Crystal  Symmetry  Theory  Unit cell volume (Z = 2) [Å³]
monoclinic Bi4Gd3LaY4  C2/m  DFT (PBEsol)  688.4